## BaNbS3 [P63/mmc], (10-10) surface, ending in BaS over 2 S
DFT-r2SCAN results
outer atoms move out from slab middle (Ba): -0.49 Å
outer atoms move out from slab middle (S): 0.01 Å

## ordered GaSb₀.₂₅P₀.₇₅(103) surface [I4̄2m]
r2SCAN+rVV10 results
surface energy: 1.00 J/m²

## MgGeN2 [Cm], Al on Ge's site, site 2a at 0.75 0 0.27
r2SCAN with HSE06 band edges results
remark: further charges may be stable
transition level above valence band (0/-1): 0.61 eV
transition level below conduction band (0/-1): 2.15 eV

## amorphous silicon magnesium yttrium boron oxide (Si₀.₅₃Mg₀.₂₃Y₀.₁₉B₀.₀₅O₁.₆₅)
r2SCAN with HSE06's shift results
remark: a learned potential made the glass
calculated Tauc gap: 6.397 eV
refractive index at 633 nm: 1.657